Simulation summary

BaSc4Si3 (P4/mmm) | PBE | conventional cell volume 190.7 Å³ | number of atoms in the cell 8
Hg3 S1 Te3 Zn1 (R3m) | HSE06 | conventional cell volume (hexagonal axes) 747.8 Å³ | number of formula units Z 3 | volume per atom 31.16 Å³
Ag1 As1 Cu2 Te4 (I4̄) | r2SCAN+rVV10 | conventional cell volume (16 atoms) 442.2 Å³
ErFe3N4 (Cmc21) | r²SCAN | conventional cell volume 773.1 Å³ | number of atoms in the cell 64 | volume per atom 12.08 Å³
SiC (R-3m) | AM05 | conventional cell volume (hexagonal axes) 132.6 Å³ | number of atoms in the cell 12
Au1 Co1 Ta1 (P6₃/mmc) | r²SCAN | conventional cell volume 89.26 Å³ | number of formula units Z 2 | volume per atom 14.88 Å³
Ge1 Mn1 Te2 (Pm) | r2SCAN+rVV10 | conventional cell volume 101.3 Å³ | number of formula units Z 1
Hf2 N2 O1 (I4/mmm) | MACE-MPA-0 (machine-learned potential) | conventional cell volume (10 atoms) 175.4 Å³
As2 Ba2 Li1 Na1 (P6̄2m) | PBE+D3(BJ) | conventional cell volume 507.4 Å³ | number of formula units Z 3
F6 Na1 Ni1 Sc1 (P3̄1c) | r2SCAN+U | conventional cell volume 235.6 Å³ | number of atoms in the cell 18 | volume per atom 13.09 Å³
Bi2 Mn1 Se2 Te2 (R3m) | MACE-MPA-0+D3(BJ) (machine-learned potential) | conventional cell volume (hexagonal axes) 591.2 Å³ | number of atoms in the cell 21
Cd1 Cu3 Mg1 Sn1 (P6₃mc) | HSE12 | conventional cell volume (Z = 2) 199.4 Å³
TlCr2SnO8 (C2/m) | r2SCAN+U | conventional cell volume (24 atoms) 385.9 Å³
rocksalt niobium carbide | r²SCAN | conventional cell volume 89.82 Å³ | number of atoms in the cell 8
Fe1 Mn1 Ni4 Pt2 (C2/m) | MACE-MPA-0 (machine-learned potential) | conventional cell volume 203.9 Å³ | number of formula units Z 2
Hg3 Se4 Sn1 (I4̄2m) | PBEsol | conventional cell volume 494.4 Å³ | number of atoms in the cell 16 | volume per atom 30.90 Å³
CoO (P63mc) | PBEsol (remark: not the ground state; doubtful) | conventional cell volume 36.97 Å³ | number of formula units Z 2
HfMoZr4N6 (Pm) | PBEsol | conventional cell volume (Z = 1) 136.7 Å³ | volume per atom 11.39 Å³
Cr3 Mn1 Si4 (R3) | PBEsol | conventional cell volume (hexagonal axes, 24 atoms) 281.3 Å³
La3O8 (P-31m) | MACE-MPA-0 (machine-learned potential) | conventional cell volume 195.5 Å³ | number of atoms in the cell 11 | volume per atom 17.77 Å³
Cu1 Nb2 Se12 Tl3 (P2₁/c) | LDA | conventional cell volume (Z = 4) 1761 Å³
Cd1 N2 Si1 (R3m) | rSCAN | conventional cell volume (hexagonal axes) 146.0 Å³ | number of formula units Z 3 | volume per atom 12.17 Å³
Ag2 As1 (P4/nmm) | r2SCAN+rVV10 | conventional cell volume 110.4 Å³ | number of atoms in the cell 6
Ag1 Cu2 Ni3 O6 (C2/m) | CHGNet 0.3.0 (machine-learned potential) | conventional cell volume 271.9 Å³ | number of atoms in the cell 24